First-principles data

| Formula | Symmetry | Case | Method | Result |
|---|---|---|---|---|
| Ga₂InSe₂S | Cm, No. 8 | sheet, 1L nanosheet | PBE+D3(BJ) | cleavage energy Ecl 0.29 J m⁻² |
| 2H-NbLiSe₂ | - | - | optB86b-vdW | ΔEf -1.12 eV per atom |